DFT results

Formula & Symmetry & Method & Unit cell volume (10 atoms) [Å³] \\
\hline
La$_2$Pt$_3$ZnSn$_4$ & P$\bar{4}$m2, tetragonal & PBEsol & 222.6 \\